Ti2HfBi (P4/mmm)
functional: PBEsol+DMFT
largest lasting moment of a d shell in the paramagnet: 0.211 μB
largest instantaneous moment of a d shell: 1.677 μB
mass enhancement of the quasiparticles: 1.169

MgCdZn2Te4 (I-42m), Li dopant on a Cd site
functional: r2SCAN+rVV10 with HSE06 band edges
remark: further charges may be stable
transition level above valence band (0/-1): 0.14 eV
transition level below conduction band (0/-1): 2.10 eV

orthorhombic BaSi2 (Pnma)
functional: r²SCAN
energy above hull: 0.0 meV/atom
cohesive energy: 4.25 eV/atom
density: 3.63 g/cm³
experiment: density = 3.68 g/cm³ (orthorhombic BaSi2 type)

CaFe2O4-type BaHo2O4
functional: r²SCAN
rms displacement along one axis at 0 K (Ba): 0.035 Å
rms displacement along one axis at 0 K (Ho): 0.030 Å
rms displacement along one axis at 0 K (O): 0.057 Å

AgMg2AlSe4 (I-42m), (001)-oriented surface, terminated by a half-occupied layer of Mg, with 2 Se beneath
functional: r2SCAN+rVV10
filled surface states above valence top: 0.63 eV
tensile surface stress averaged over directions: -0.5 N/m

Hf3Fe2 (P4/mmm)
functional: r²SCAN
energy of formation: -0.08 eV per atom

LaMg2GeN (Cmcm)
functional: r²SCAN
mean interband ε2 from 800 to 2500 nm: 3.4

MgZrNiPt (F-43m)
functional: r²SCAN
bulk modulus: 146 GPa

YAu3Zn9 (C2/m)
functional: r²SCAN
interband ε2 (3 eV): 13
interband ε2 (5 eV): 5.6

Zn2GeCl3F3 (Pna21)
functional: HSE06
net moment: 0.00 μB per atom

Sr4In3Ga (Pmm2)
functional: r²SCAN
electrons per atom (filled shells, In 5s): 1.4
band centre from the Fermi level (filled shells, In 5s): -5.22 eV
electrons per atom (filled shells, In 5p): 2.8
band centre from the Fermi level (filled shells, In 5p): -1.37 eV
electrons per atom (filled shells, Ga 4s): 1.5
band centre from the Fermi level (filled shells, Ga 4s): -5.69 eV

Ta2CSeS (P321)
functional: r2SCAN+rVV10
barrier to sliding: 0.12 meV/Å²
barrier to sliding, at the harder gap if there are two: 0.24 meV/Å²

RhIr2 (Immm), dilute limit of Cu doping
functional: r²SCAN
heat of solution of Cu: 0.37 eV
heat of solution of Cu at saturation: 0.37 eV
change of volume by one atom of Cu: -1.8 Å³
excess of the heat at saturation over that from the element: 0.00 eV

Ca2MgSi2 (P4/mbm)
functional: r²SCAN
net moment: 0.10 μB per atom

La2IrPd3Ga4 (P-4m2)
functional: r²SCAN
states at Fermi level with spin-orbit coupling: 0.65 per eV per atom

Ni3GaB (R-3m)
functional: r²SCAN
calculated band gap: 0.00 eV

Fe3Ni2Pd (Cmmm)
functional: r²SCAN
reflectance (450 nm): 57 %
reflectance (550 nm): 63 %
reflectance (633 nm): 64 %
reflectance (650 nm): 64 %

P6_3/mmc MoS2(0001)/P-62m CaAgAs(10-10) stack
functional: r2SCAN+rVV10
work of separation: 0.656 J/m²

V2O3 (Ibca)
functional: the RPA on the spins' coupling (on r2SCAN+U's orbitals)
lead of parallel spins by the RPA: -11 meV per magnetic atom

Rb3TaSeTe3 (R3m), using the K3TaSeTe3 cell parameters
functional: HSE06
calculated smallest direct gap: 2.036 eV

ZrMn6Ge6 (P6/mmm), (0001)-oriented surface, terminated by a half-occupied layer of Ge, with Ge beneath
functional: r²SCAN
tensile surface stress averaged over directions: 0.7 N/m

Ge25Sb15Te60 glass (at.%)
functional: r2SCAN with HSE06's shift
remark: a learned potential made the glass
refractive index at 1550 nm: 4.714

NbAtCl3 (Immm)
functional: r2SCAN+rVV10 shifted to the HSE06 gap
refractive index at long wavelengths: 2.38
electronic permittivity: 5.66
refractive index at 589 nm: 2.70
birefringence at long wavelengths: 0.152
birefringence at 589 nm: 0.332
onset of direct absorption at 1 per μm: 2.29 eV

Mg2SiGeAs4 (I-4)
functional: WC
bulk modulus: 59 GPa

CaLa2Ir (R3m)
functional: HSE06
volume: 38.4 Å³ per atom

Ba2Pt4CuGe3 (P-4m2)
functional: r²SCAN
interband ε2 (3 eV): 9.6
interband ε2 (5 eV): 6.2

CdV2O6 (Pbcn)
functional: r2SCAN shifted to the HSE06 gap
onset of direct absorption at 1 per μm: 3.75 eV
calculated onset above band gap: 0.05 eV
onset of direct absorption at 10 per μm: 3.88 eV
direct absorption at 589 nm: 0.00 per μm
efficiency of an ideal solar cell 0.5 μm thick by direct absorption: 0.4 %

Cd2Ge2As3P (C2), In dopant on a Cd site, growth conditions most conducive to defect formation
functional: r2SCAN+rVV10 with HSE06 band edges
formation energy with Fermi level at valence band top (charge +1): -0.21 eV
formation energy with Fermi level at valence band top (charge 0): 0.60 eV

Li4Cu3AcF12 (Im-3)
functional: HSE06
sizes of the largest moments within atomic spheres (Cu): 0.57 μB

CdZnTe2 (R3m)
functional: DD-r2SCANH
calculated smallest direct gap: 1.768 eV

chalcopyrite-type LiPN2
functional: r²SCAN
Debye mean of the sound speeds: 6.60 km/s
highest sound speed in any direction: 10.97 km/s
lowest sound speed in any direction: 4.40 km/s
acoustic impedance of a polycrystal: 29.2 MRayl
least lattice thermal conductivity at 300 K by Cahill's model: 1.72 W/(m K)

Au2HgSiSSe3 (Cm)
functional: BEEF-vdW
bulk modulus: 13 GPa